First-principles data

With PBEsol, we obtain for Ni4Pd3 (I4/mmm) a cell volume of 172.0 Å³ and a number of formula units Z of 2.